Calculated properties

r²SCAN+D3(BJ) run on WSSe [P-3m1, no. 164], -1.6% biaxial strain in the (0001) plane finished: ΔE vs. the undeformed cell = 8.869 meV atom⁻¹, average of the two in-plane principal stresses (tension taken as positive) = -4.662 GPa
r2SCAN meta-GGA run on Ba2LaNbO6 [C2/m, no. 12], +2% uniaxial strain along [010] finished: ΔE vs. the undeformed cell = 2.778 meV atom⁻¹, uniaxial stress σ (positive in tension) = 2.739 GPa
PET-OMat-S (machine-learned potential) run on Fe3Al [Fm-3m], +0.75% uniaxial strain along [110] finished: ΔE vs. the undeformed cell = 0.187 meV atom⁻¹, uniaxial stress σ (positive in tension) = 0.643 GPa
PET-OMAD-S (machine-learned potential) run on Al2NP [Pmn21, no. 31], +3% biaxial strain in the (001) plane finished: ΔE vs. the undeformed cell = 21.16 meV atom⁻¹, average of the two in-plane principal stresses (tension taken as positive) = 7.561 GPa